First-principles data

[r2SCANh] In2MoO6 (indium molybdenum oxide) in P321: volume of the unit cell (Z = 3) = 326.4 Å³
[DFT-PBEsol] Y3Sb2S in P-3m1: volume of the unit cell (6 atoms) = 154.3 Å³, volume per atom = 25.72 Å³
[PET-MAD-S 1.6 (machine-learned potential)] In2B2PBi3 in Pmm2 (remark: doubtful: it relaxed to a cell whose proportions differ from the given one's by over 8%): volume of the unit cell (8 atoms) = 215.9 Å³, volume per atom = 26.99 Å³
[PET-OMat-S (machine-learned potential)] NpRu2Si2 (neptunium ruthenium silicide) in I4/mmm: volume of the unit cell (Z = 2) = 166.9 Å³
[r2SCAN+D3(BJ)] Na2H6PtO6 in P-3: volume of the unit cell = 130.5 Å³, number of formula units Z = 1
[DFT (r2SCAN)] Ba9Sc2Si6O24 in R-3: volume of the unit cell (hexagonal axes) = 1859 Å³, number of atoms in the cell = 123, volume per atom = 15.11 Å³
[DFT (r2SCAN)] Ag3NbS2TeSe in Cm: volume of the unit cell = 468.1 Å³, number of formula units Z = 2
[r2SCAN+U] K2Na2NpO4 in C2/m: volume of the unit cell = 319.1 Å³, number of formula units Z = 2